{"compound": "HfCr2AlC2", "space_group": "P63/mmc", "method": "DFT (r2SCAN)", "unit cell volume [Å³]": 147.8, "number of atoms in the cell": 12}
{"compound": "Cs2Ba2Te3", "space_group": "I213", "method": "DFT (r2SCAN)", "unit cell volume [Å³]": 1253, "number of atoms in the cell": 28}
{"compound": "Ta4Ni3", "space_group": "P6/mmm", "method": "MACE-MPA-0 (machine-learned potential)", "unit cell volume [Å³]": 104.3, "number of formula units Z": 1}
{"compound": "RbGaBr3", "space_group": "C2/m", "method": "DFT (r2SCAN)", "unit cell volume [Å³]": 741.6, "number of formula units Z": 4}